DFT results

With r²SCAN shifted to the HSE06 gap, we obtain for ScAs3O9 in Cc, monoclinic an onset of direct absorption at 1 per μm of 5.82 eV, a computed onset above band gap of 0.42 eV, an onset of direct absorption at 10 per μm of 6.26 eV, a direct absorption at 589 nm of 0.00 per μm and an efficiency of an ideal solar cell 0.5 μm thick by direct absorption of 0.0 %.
Calculations on O'3-NaNiO2 with DFT (r2SCAN) yield a shortest distance from Na to its first shell of neighbours of 2.304 Å and a longest distance from Na to its first shell of neighbours of 2.341 Å.